First-principles data

formula	symmetry	theory	conventional cell volume [Å³]	number of atoms in the cell
K8Na4P2BiSb	Imm2	PBEsol	1080	32